Mo2SSe2Te [Cm, #8] | PET-OMAD-S+D3(BJ) (machine-learned potential) | cell volume V: 457.4 Å³ | number of formula units Z: 4 | volume per atom: 19.06 Å³
Li3Cr2SiF12 [Fddd] | r2SCAN+U | cell volume V: 3269 Å³ | number of formula units Z: 16
BiAgO2 [C2/m, #12] | SevenNet-l3i5+D3(BJ) (machine-learned potential) | cell volume V: 294.8 Å³ | number of formula units Z: 4
Cd3Hg3Se2Te4 [Pmm2, #25] | r²SCAN | cell volume V: 398.6 Å³ | number of atoms in the cell: 12
VRh2Ni [P4/mmm] | r²SCAN | cell volume V: 50.57 Å³ | number of atoms in the cell: 4
stannite CCdTS [I-42m, #121] | r²SCAN | cell volume V: 339.8 Å³ | number of formula units Z: 2
ordered InP0.5As0.5 [Pmn21, #31] | GGA-PBEsol | cell volume V: 214.1 Å³ | number of atoms in the cell: 8
Na3TmHg2Pb2 [R3m] | r²SCAN | cell volume V (hexagonal axes, Z = 3): 609.4 Å³ | volume per atom: 25.39 Å³
SnAg2K2Se4 [P2/c, #13] | r2SCAN+rVV10 | cell volume V (Z = 2): 494.5 Å³
InTiO2 [C2/m] | MACE-MPA-0 (machine-learned potential) | cell volume V: 122.5 Å³ | number of atoms in the cell: 8
Ru3OsB8 [Amm2, #38] | SevenNet-l3i5 (machine-learned potential) | cell volume V (24 atoms): 219.7 Å³ | volume per atom: 9.155 Å³
Sc6MgC2O6 [Cmcm, #63] | r²SCAN | cell volume V (Z = 4): 694.2 Å³